DFT results

r²SCAN+rVV10 with HSE06 band edges predicts that PdSe2 on ZrNI has a conduction band offset (top layer relative to the bottom layer) of 0.548 eV.

r²SCAN+rVV10 with HSE06 band edges gives an In2Se3-oct/MoTe2 heterobilayer (remark: unreliable, as it has next to no gap) a conduction band offset (top layer relative to the bottom layer) of -1.152 eV.

r²SCAN+rVV10 with HSE06 band edges gives a WSeS/ZrSSe heterobilayer a conduction band offset (top layer relative to the bottom layer) of 0.925 eV.

r²SCAN+rVV10 with HSE06 band edges predicts that a TeO2/In2Se3-oct heterobilayer has a conduction band offset (top layer relative to the bottom layer) of 2.45 eV.

r²SCAN+rVV10 with HSE06 band edges gives a GaSe/In2Se3-oct heterobilayer a conduction band offset (top layer relative to the bottom layer) of 1.92 eV.

r²SCAN+rVV10 with HSE06 band edges gives a GaSe/TeO2 heterobilayer a conduction band offset (top layer relative to the bottom layer) of -0.386 eV.

r²SCAN+rVV10 with HSE06 band edges gives a MoSi2N4/HfSe3 heterobilayer a conduction band offset (top layer relative to the bottom layer) of 1.032 eV.

r²SCAN+rVV10 with HSE06 band edges predicts that an InOBr/HfSe2 heterobilayer has a conduction band offset (top layer relative to the bottom layer) of 0.460 eV.

r²SCAN+rVV10 with HSE06 band edges gives MoTeS on ZrS2 a conduction band offset (top layer relative to the bottom layer) of 0.244 eV.